DFT results

We ran a learned potential, quasi-harmonic to first order, at constant pressure, on a structure that the potential relaxed and DFT didn't on cubic Laves phase LuCo$_{2}$ and found that its heat capacity at constant pressure at 300 K by a learned potential is 72.6 J/(mol K).